Simulation summary

## Li6LuSb4Y in C2/m, #12
r²SCAN+D3(BJ) results
conventional cell volume (24 atoms): 490.1 Å³
volume per atom: 20.42 Å³